Simulation summary

At the r2SCAN+rVV10 level, NpSrLi2Cl8 in No. 10 shows a formation energy relative to the convex hull of 60 meV/atom, a crystal binding energy relative to isolated atoms of 4.01 eV atom⁻¹, a density of 3.27 g/cm3 and a ΔE_f with SOC of -2.296 eV atom⁻¹.
At the r2SCAN+rVV10 level, the orthorhombic TiSi (110)/hexagonal Mn5Ge3 (10-10) interface shows a work of separation W_sep of 2.64 J m-2, a d_min (film–substrate) of 2.40 Å and a ΔΦ (TiSi relative to Mn5Ge3) of -0.75 eV.
At the r2SCAN+rVV10 level, C9H14ClNO4 in P-1 shows a V_zz at the N nucleus of 1.65 ×10²¹ V/m², a N-site field-gradient asymmetry parameter of 0.31, an absolute value of the nuclear quadrupole coupling constant of nitrogen of 0.816 MHz, a position of the highest-frequency peak in the nitrogen NQR spectrum of 0.676 MHz, a V_zz at the Cl nucleus of 0.29 ×10²¹ V/m² and a Cl-site field-gradient asymmetry parameter of 0.69.
According to r2SCAN meta-GGA, VMg15 in No. 187 has a first-neighbor distance r(Mg–V) of 3.06 Å and a distance between nearest magnesium atoms of 3.09 Å.
At the HSE06 hybrid DFT level, a (110)-oriented surface of In3AuTi4 in No. 123 (4.2 Å film) (remark: doubtful: it includes the strain energy of another functional's geometry) shows a specific surface energy of 1.44 J m-2.
At the DD-RSH-CAM level, a sulfur monovacancy (VS) in lithium orthothioborate in No. 62 shows a (-/2-) charge transition level above the VBM of 5.05 eV and a (-/2-) charge transition level below the CBM of 0.41 eV.
At the r2SCAN meta-GGA level, InAg2LaF8 in No. 10 shows a m_e* at 9° from the ab-plane normal of 0.50 mₑ, a m_e* (9° from [100]) of 0.54 mₑ and a m_e*[010] of 0.62 mₑ.
At the r2SCAN meta-GGA level, Sc8IrAu2 in C2/m (remark: metallic, and in good metals electrons carry most of the heat) shows a Pugh ratio (K/G) of 2.05, a longitudinal wave velocity of 4.66 km s⁻¹, a sound velocity v_T (shear mode) of 2.53 km s⁻¹, an average elastic wave velocity v_m of 2.83 km s⁻¹, a θ_Debye of 304 K and a theoretical minimum κ_L of 0.71 W/m·K.
According to GFN1-xTB (tight binding), In4P2AsSb in I-4 has a Hill-averaged shear modulus G_H of 14.87 GPa, an isotropic Young's modulus in the Voigt–Reuss–Hill (VRH) scheme of 41.18 GPa, a C11 of 74.18 GPa, a C12 of 51.71 GPa, a C13 of 52.26 GPa and a C33 of 72.11 GPa.
According to r2SCAN+rVV10, MnBa4P4 in No. 137 has a logarithmic volume derivative of the magnetic moment of 0.73 and a bulk modulus of elasticity of 42.4 GPa.
According to r2SCAN meta-GGA, WLu6O12 in No. 148 (remark: without LO-TO splitting) has a maximum zone-center phonon frequency (no LO-TO splitting) of 806 cm^-1.
At the HSE06 hybrid DFT level, Ni as an interstitial at the interface of SiO2 on Si(001), abrupt model (1.69×10¹⁴ per cm²) (remark: an idealized interface; this method failed its lab check) shows an E_seg (from bulk Si) of -0.08 eV and an electron potential energy step due to the dopant, SiO2 side minus Si side of -0.01 eV.
At the r2SCAN meta-GGA level, Sn2Ti4N in No. 139 shows an elastic constant C11 of 187 GPa, an elastic constant C12 of 137 GPa, an elastic constant C13 of 48.4 GPa, an elastic constant C33 of 271 GPa, an elastic constant C44 of 25.8 GPa and an elastic constant C66 of 42.8 GPa.
According to r2SCAN meta-GGA, ScFe6In6 in Immm has a magnetic moment of 1.14 Bohr magnetons per atom.
At the PET-OMAD-S+D3(BJ) (machine-learned potential) level, ZnBi2Te in R3m shows a formation energy of -0.03 eV atom⁻¹.
According to r2SCAN meta-GGA, a (10-10)-oriented surface of GaAuMg in No. 189 (top layer Mg, then Au) has a specific surface energy of 1.07 J m-2.
According to r2SCAN+rVV10, VRbS2 in No. 15 has a cell volume per atom of 27.2 A^3/atom.
According to GGA-PBEsol, SnInAg in No. 166 (on the lattice of AgAuSn) has an average DOS within approximately ±0.2 eV of the Fermi level of 0.415 states/eV per atom, an orientationally averaged unscreened plasma frequency of 7.262 eV, a Drude ħω_p (ab-plane component) of 6.963 eV, an ω_p ∥ c of 7.826 eV, a directionally averaged resistivity–mean free path product of 10.32 10⁻¹⁶ Ω m² and a product of resistivity and electron mean free path in the ab plane of 10.59 10⁻¹⁶ Ω m².
At the r2SCAN meta-GGA level, Au3K3Rb4O2 in No. 71 shows a formation energy relative to the convex hull of 27 meV/atom, a crystal binding energy relative to isolated atoms of 2.50 eV atom⁻¹, a density of 4.51 g/cm3 and a ΔE_f with SOC of -0.674 eV atom⁻¹.
According to DFT-LDA, VMoS2Se2 in No. 156 (at 4 GPa) has a magnetic moment of 0.04 Bohr magnetons per atom.
At the r2SCAN meta-GGA level, RhGaS3 in No. 62 shows a formation energy relative to the convex hull of 0.0 meV/atom, a crystal binding energy relative to isolated atoms of 4.15 eV atom⁻¹ and a density of 4.27 g/cm3.
At the r2SCAN meta-GGA level, Fe2ErB2 in No. 139 shows a V_zz at the Fe nucleus of -1.43 ×10²¹ V/m², a Fe-site field-gradient asymmetry parameter of 0.00, a V_zz at the B nucleus of 0.36 ×10²¹ V/m², a B-site field-gradient asymmetry parameter of 0.00, an absolute value of the nuclear quadrupole coupling constant of boron of 0.354 MHz and a position of the highest-frequency peak in the boron NQR spectrum of 0.177 MHz.
At the r2SCAN meta-GGA level, B8 aluminium arsenide (+2% uniaxial strain along [0001]) shows a lowest zone-centre optic mode frequency (negative when imaginary) of 156.0 cm^-1.
According to r2SCAN meta-GGA, ditungsten trinitride in No. 144 has a W 5d partial density of states at the Fermi level per eV per W atom of 0.049 and a N 2p partial density of states at the Fermi level per eV per N atom of 0.012.
According to r2SCAN meta-GGA, FeMnNbSi in No. 216 has a magnetic moment of 0.00 Bohr magnetons per atom.
At the vdW-DF2 level, AcMgGeBr in No. 166 shows a formation energy of -1.22 eV atom⁻¹.
At the GGA-PBEsol level, CuGeF6 in P-1 (-0.5% biaxial strain in the (001) plane) shows a lowest zone-centre optic mode frequency (negative when imaginary) of 104.7 cm^-1.
At the r2SCAN meta-GGA level, NiUSb2 in No. 129 shows a reflectance at 450 nm of 47 %, a reflectance at 550 nm of 45 %, a reflectance at 633 nm of 54 % and a reflectance at 650 nm of 55 %.
According to r2SCAN+rVV10 shifted to the HSE06 gap, K3Ca2PaS6 in C2/m has a RI (λ = 589 nm, ⊥ ab plane) of 2.11, a b-axis refractive index at 589 nm of 2.19 and a refractive index along the a axis at 589 nm of 2.19.
According to r2SCAN meta-GGA, PdNi8Co2 in No. 12 (remark: metallic, and in good metals electrons carry most of the heat) has a Pugh ratio (K/G) of 2.21, a longitudinal wave velocity of 6.03 km s⁻¹, a sound velocity v_T (shear mode) of 3.20 km s⁻¹, an average elastic wave velocity v_m of 3.58 km s⁻¹, a θ_Debye of 479 K and a theoretical minimum κ_L of 1.4 W/m·K.
According to r2SCAN+rVV10 with HSE06 band edges, nitrogen on the selenium site (NSe) in zincblende cadmium(II) selenide (in the growth that favours it most) (remark: further charges may be stable) has a formation energy with the Fermi level at midgap of 3.04 eV.
At the r2SCAN meta-GGA level, Au9AgMg2 in No. 123 shows an interband contribution to ε_2 at 0.5 eV of 78, an interband contribution to ε_2 at 0.75 eV of 31, an interband contribution to ε_2 at 1 eV of 13, an interband contribution to ε_2 at 1.25 eV of 7.6, an interband contribution to ε_2 at 1.5 eV of 5.0 and an interband contribution to ε_2 at 2 eV of 3.9.